Calculated properties

| crystal | symmetry | method | result |
|---|---|---|---|
| La<sub>2</sub>InSn<sub>5</sub> | Pbam | DFT (r2SCAN) | unit-cell volume (Z = 2) 440.8 Å³; volume per atom 27.55 Å³ |
| BiScO<sub>4</sub> | P2/c | hybrid DFT (HSE06) | cell volume 150.0 Å³; number of atoms in the cell 12 |
| TlAsO<sub>2</sub> | Cc | HSE06+D3 | unit cell volume 290.7 Å³; number of formula units Z 4 |
| Zn2Hg2SeTe3 | Pmm2 | N12 | unit cell volume 241.1 Å³; number of formula units Z 1; volume per atom 30.14 Å³ |